Calculated properties

## wolframite-type indium niobate, H_i defect
DFT-HSE06 results
remark: further charges may be stable
300 K emission peak width (FWHM) for capture of a VBM hole by the 0 charge state: 0.69 eV

## Al4SbAs3 (P-43m), As on Al's site
r2SCAN+rVV10 with HSE06 band edges results
300 K emission peak width (FWHM) for capture of a VBM hole by the 0 charge state: 0.21 eV

## calcium magnesium pyrophosphate (P-1, #2), O_i defect
r2SCAN with HSE06 band edges results
emission FWHM at room temperature for electron capture in charge state -1: 1.06 eV

## Cd4ZnS5 (cadmium zinc sulfide) (R3m, #160), V_Zn defect
r2SCAN with HSE06 band edges results
remark: further charges may be stable
emission FWHM at room temperature for electron capture in charge state -1: 0.39 eV

## alpha-quartz germanium dioxide, Sb_Ge defect
r2SCAN with HSE06 band edges results
300 K emission peak width (FWHM) for capture of a VBM hole by the 0 charge state: 0.72 eV

## MgAg2SiTe4 (I-42m, #121), vanadium dopant on a magnesium site
r2SCAN+rVV10 with HSE06 band edges results
remark: further charges may be stable
emission FWHM at room temperature for electron capture in charge state +1: 0.27 eV

## Na3BP2 (P21/c), Ni on Na's site, site 4e at 0.26 0.71 0.18
r2SCAN with HSE06 band edges results
300 K emission peak width (FWHM) for capture of a VBM hole by the -1 charge state: 0.36 eV

## Be2Ge2AsP3 (C2, #5), Sb_Ge defect
r2SCAN with HSE06 band edges results
300 K emission peak width (FWHM) for capture of a VBM hole by the 0 charge state: 0.27 eV

## DyPS₄ (I4₁/acd, No. 142), Ni-for-Dy substitution, Wyckoff position 8a (0, 0.25, 0.38)
r2SCAN with HSE06 band edges results
emission FWHM at room temperature for electron capture in charge state 0: 0.48 eV

## Li4TaNb3O12 (lithium tantalum niobium oxide) (R3, #146), Tm_Li defect, Wyck. 3a, frac. coords. 0 0 0.5
DFT-HSE06 results
remark: further charges may be stable
300 K emission peak width (FWHM) for capture of a VBM hole by the +1 charge state: 0.55 eV

## CdZn3S4 (P-43m), N on S's site
r2SCAN with HSE06 band edges results
remark: further charges may be stable
emission FWHM at room temperature for electron capture in charge state 0: 0.38 eV

## Ag2Al2TeS3 (C2), Te on Al's site
r2SCAN with HSE06 band edges results
emission FWHM at room temperature for electron capture in charge state +1: 0.38 eV

## 3C-silicon carbide (F-43m, #216), Co_C defect
DD-RSH-CAM results
remark: further charges may be stable
emission FWHM at room temperature for electron capture in charge state +3: 0.37 eV

## alpha-zinc pyrovanadate (C2/c, #15), Pm_Zn defect
r2SCAN with HSE06 band edges results
remark: further charges may be stable
300 K emission peak width (FWHM) for capture of a VBM hole by the 0 charge state: 0.63 eV

## Mg2SeO3F2 (Pnma, #62), Cl_O defect, 4c site (0.16, 0.25, 0.1)
r2SCAN with HSE06 band edges results
emission FWHM at room temperature for electron capture in charge state +1: 0.86 eV

## α-zinc diphosphide (P43212, #96), V_Zn defect
r2SCAN with HSE06 band edges results
remark: further charges may be stable
emission FWHM at room temperature for electron capture in charge state -1: 0.21 eV

## CuAu-I AlGaAs2, V_Ga defect
r2SCAN with HSE06 band edges results
remark: further charges may be stable
300 K emission peak width (FWHM) for capture of a VBM hole by the -3 charge state: 0.19 eV

## La2O2(O2) (C2/m), Cl on O's site, site 4i at 0.43 0 0.57
r2SCAN with HSE06 band edges results
emission FWHM at room temperature for electron capture in charge state 0: 0.71 eV

## Zr3SiO8 (I-42m, #121), Nb_Zr defect, Wyckoff position 4d (0, 0.5, 0.25)
r2SCAN with HSE06 band edges results
300 K emission peak width (FWHM) for capture of a VBM hole by the 0 charge state: 0.67 eV

## Cd2Na3AsO6 (C2/m, #12), V_As defect
r2SCAN with HSE06 band edges results
emission FWHM at room temperature for electron capture in charge state 0: 0.47 eV

## K2NiF4-type ZrBa2O4, Al_Zr defect
r2SCAN with HSE06 band edges results
remark: further charges may be stable
emission FWHM at room temperature for electron capture in charge state 0: 0.60 eV

## Bi2DyO4I (P4/mmm, #123), Sn_Bi defect
r2SCAN with HSE06 band edges results
300 K emission peak width (FWHM) for capture of a VBM hole by the -1 charge state: 0.48 eV

## MgBeSe2 (magnesium beryllium selenide) (I-42d, #122), Be_i defect
r2SCAN with HSE06 band edges results
300 K emission peak width (FWHM) for capture of a VBM hole by the 0 charge state: 0.63 eV

## AgGaTe2 (I-42d), Ga on Te's site
DFT-HSE06 results
emission FWHM at room temperature for electron capture in charge state 0: 0.25 eV